Computed values

| Compound | Space group | Method | Result |
|---|---|---|---|
| Sc4Ag2HgAl | R-3m | r²SCAN+SOC | unit cell volume (hexagonal axes) 484.9 Å³; number of formula units Z 3; volume per atom 20.20 Å³ |
| orthorhombic Ni₃La₂ | Cmce, No. 64 | r2SCAN meta-GGA | unit cell volume (20 atoms) 379.0 Å³; volume per atom 18.95 Å³ |
| orthorhombic Zn₃Pt₅ | Pbam, No. 55 | GGA-PBEsol | volume of the conventional unit cell 228.6 Å³; number of formula units Z 2 |
| NbVN2 | P-6m2 | PET-OMat-S (machine-learned potential) | cell volume V (Z = 1) 39.17 Å³; volume per atom 9.793 Å³ |
| rhombohedral AlAuCdO₄ | R3m, No. 160 | MACE-MPA-0 (machine-learned potential) | cell volume (hexagonal axes) 270.1 Å³; number of formula units Z 3; volume per atom 12.86 Å³ |
| BaS | F-43m | MACE-MPA-0 (machine-learned potential) | unit cell volume (Z = 4) 345.0 Å³ |
| AlN | - | rev-vdW-DF2 | cell volume V (Z = 2) 42.17 Å³; volume per atom 10.54 Å³ |
| monoclinic TcLa₁₁Te₁₂S₆ | Cm, No. 8 | r²SCANh | cell volume (60 atoms) 1968 Å³ |